DFT results

With PBEsol+DMFT, we obtain for the Ni8Sb (110) surface in I4/mmm (film 10.6 angstroms in thickness) a γ of 110.25 mJ/(mol K²).
With PBEsol+DMFT, we obtain for ZrCo2Al in Fm-3m a γ of 22.104 mJ/(mol K²).
Calculations on VMo3B4 in Pm with PBEsol+DMFT yield a γ of 10.312 mJ/(mol K²).
With PBEsol+DMFT, we obtain for TiPtPd2 in P4/mmm a γ of 2.468 mJ/(mol K²).
Calculations on the PdAu2 (11-20) surface in R-3m (film 4.3 angstroms in thickness) with PBEsol+DMFT (remark: doubtful: the k-mesh, or the interpolation on it, may be too coarse) yield a γ of 3.621 mJ/(mol K²).
Calculations on MoIr in P4/mmm with PBEsol+DMFT yield a γ of 2.554 mJ/(mol K²).
With PBEsol+DMFT, we obtain for Ta3Ni2 in I4/mmm a γ of 8.910 mJ/(mol K²).
Calculations on a sheet of GeTiSe3 in R-3 (1 layer thick) with PBEsol+DMFT yield a γ of 12.110 mJ/(mol K²).
With PBEsol+DMFT, we obtain for FeAlGe in P4/nmm a γ of 5.142 mJ/(mol K²).
With PBEsol+DMFT, we obtain for MgYNi2Ga2 in P-3m1 a γ of 9.960 mJ/(mol K²).
Calculations on InRuO3 in Pnma with PBEsol+DMFT yield a γ of 60.90 mJ/(mol K²).
With PBEsol+DMFT, we obtain for TaVSSe3 in P3m1 a γ of 14.226 mJ/(mol K²).
Calculations on Hf2TiTe6 in P-3m1 with PBEsol+DMFT yield a γ of 7.371 mJ/(mol K²).
With PBEsol+DMFT, we obtain for V2NiAl2B2 in Cmmm a γ of 13.265 mJ/(mol K²).
Calculations on TaMo2 in Fd-3m with PBEsol+DMFT yield a γ of 9.021 mJ/(mol K²).
Calculations on L21 TiCu2Al with PBEsol+DMFT yield a γ of 4.612 mJ/(mol K²).
Calculations on Hf4NbMoN6 in Amm2 with PBEsol+DMFT yield a γ of 8.65 mJ/(mol K²).
With PBEsol+DMFT, we obtain for Ti4CN3 in P2/m a γ of 7.440 mJ/(mol K²).
Calculations on WCo in P4/mmm with PBEsol+DMFT yield a γ of 3.142 mJ/(mol K²).
Calculations on CsRu2P2 in I4/mmm with PBEsol+DMFT yield a γ of 5.980 mJ/(mol K²).
With PBEsol+DMFT, we obtain for Sc4IrNi2Zn in R-3m a γ of 13.792 mJ/(mol K²).
Calculations on ZrCo2As2 in P4/nmm with PBEsol+DMFT yield a γ of 19.255 mJ/(mol K²).
With PBEsol+DMFT, we obtain for CdSr2RhO5 in Immm (-0.75% biaxial strain parallel to (001)) a γ of 5.769 mJ/(mol K²).
With PBEsol+DMFT, we obtain for Zr2V2CN3 in Cmmm a γ of 16.024 mJ/(mol K²).